First-principles data

r²SCAN+rVV10 predicts that C₉H₁₀N₃O₉Sm [P-1] has a shear elastic modulus of 9.7 GPa, a Young's modulus E of 25.7 GPa, a lateral contraction ratio ν of 0.32, a ρ of 2.35 g/cc, a bulk modulus of 20.3 GPa and a universal anisotropy index A^U of 3.1.

HSE06 predicts that K₂Mn₃S₄ [P2/c] has a theoretical band gap E_g of 3.36 eV.